Within DFT (r2SCAN), AlVO4-type aluminum phosphate is found to have an electron effective mass m* of 0.50 m0.
Al3BN4 in P-43m (under 1.5 GPa) was studied in r2SCAN+D4, where its lowest q = 0 optical phonon frequency ν_opt (minus sign if imaginary) equals 352.2 1/cm, its relative permittivity εr (electronic contribution, averaged over directions) equals 4.469, its polarization-averaged long-wavelength refractive index equals 2.114 and its birefringence n∥ − n⊥ relative to the optic axis equals 0.000.
VMo3 in Fm-3m was studied in DFT (r2SCAN), where its density equals 9.38 g/cc, its decomposition energy (negative if stable) equals 3 meV atom⁻¹, its crystal binding energy relative to isolated atoms equals 5.49 eV atom⁻¹ and its DOS(EF) equals 0.50 per eV per atom.
Within PET-OMat-S (machine-learned potential), Cr2NiIr5 in I4/mmm is found to have a c44 of 210.8 GPa, a Poisson's ratio (Voigt–Reuss–Hill average) of 0.251, an isotropic aggregate VP of 5.438 km s⁻¹, a shear sound speed (polycrystalline) of 3.137 km s⁻¹ and an elastic-constant Debye temperature TD of 434.6 K.
Within BEEF-vdW, ordered W0.5Mo0.5S2 in P-6m2 (-3% strain applied along the [11-20] axis) is found to have a lowest q = 0 optical phonon frequency ν_opt (minus sign if imaginary) of 15.49 1/cm.
Within DFT (r2SCAN), Ag2CuPS4 in I-4 is found to have an electron effective mass m* of 0.25 m0.
Within DFT (r2SCAN), Mg3Ag4Zn4 in I4/mmm is found to have an unscreened Drude plasma energy of 7.63 eV, a smallest principal Drude plasma energy ħω_p of 7.07 eV, an energy of the lowest-lying plasmon of 9.40 eV, a plasmonic quality factor −ε1/ε2 at 633 nm of 0.60, a solar-weighted absorptance of an optically thick sample of 22 % and a daylight transmission at 10 nm thickness of 21 %.
Within DFT (r2SCAN), YPt5Sb in P4/mmm is found to have a V/N of 18 Å^3/atom.
Au4InGeSb2 in Fmmm was studied in DFT (r2SCAN), where its DOS(EF) equals 0.48 per eV per atom.
SrCoF5 in P21/c was studied in r2SCAN+U, where its elastic shear modulus equals 29 GPa and its elastic modulus equals 76 GPa.
Sr7H12Cl2 in P-6 was studied in DFT (r2SCAN), where its formation energy per atom equals -1.0 eV atom⁻¹.
F substituting for O in YAlTeO6 in P-31c was studied in r2SCAN with HSE06 band edges (remark: further charges may be stable), where its zero-phonon energy for hole capture at a centre of charge -1 equals 3.70 eV, its reorganisation energy λ for hole capture by a centre of charge -1 equals 1.35 eV, its average phonon energy for hole capture in charge state -1 equals 61 meV, its lower bound on the Huang–Rhys factor S for hole capture in charge state -1 equals 22.1, its classical NMP hole-capture barrier (initial charge state -1) equals 1.02 eV and its emission maximum assuming radiative hole capture by a center of charge -1 equals 2.35 eV.